Calculated properties

Formula  Symmetry  Method  Remark  Result
Ba3InCl3F6  P6_3/m, no. 176  DFT (r2SCAN)  -  frequency-pressure slope of the highest phonon mode 4.4 cm-1/GPa; Grüneisen parameter γ_i of the highest-wavenumber mode 0.46; lowest mode gamma of vibrations at 50 cm-1 or higher 0.1; K 48 GPa
glassy Ni64Si36  -  DFT (r2SCAN)  a learned potential made the glass; some cells are partly ordered; this method failed its lab check  total thermal conductivity at 600 K 10.0 W/mK
Al0.88Si0.12O0.624N0.624 glass  -  r2SCAN+rVV10  a learned potential made the glass  specific heat capacity in the harmonic approximation at 100 K 0.196 J g⁻¹ K⁻¹; specific heat capacity in the harmonic approximation at 150 K 0.366 J g⁻¹ K⁻¹; specific heat capacity in the harmonic approximation at 200 K 0.522 J g⁻¹ K⁻¹; specific heat capacity in the harmonic approximation at 250 K 0.654 J g⁻¹ K⁻¹; specific heat capacity in the harmonic approximation at 300 K 0.760 J g⁻¹ K⁻¹; specific heat capacity in the harmonic approximation at 400 K 0.909 J g⁻¹ K⁻¹
Ba2FeWO6  Immm  r2SCAN+U  -  nearest-neighbour bond length d(W–O) 1.93 Å; nearest-neighbour bond length d(Fe–O) 2.13 Å; nearest-neighbour bond length d(Ba–O) 2.86 Å